Calculations on cubic CrN with PBEsol+U, on the crystal relaxed again in that, with a U of 2.8 eV on Cr yield a highest zone-center phonon frequency with LO-TO splitting of 634 1/cm and a wavenumber of the LO mode at the zone centre of 634 1/cm. Calculations on Au incorporated on the Cu sublattice (site 4 of 4) in Cu₇Pt₄Rh (P3̄m1, trigonal) (with 14.3% gold) with hybrid DFT (HSE06) yield a density of states N(E) averaged over approximately EF ± 0.4 eV of 0.410 states/eV per atom.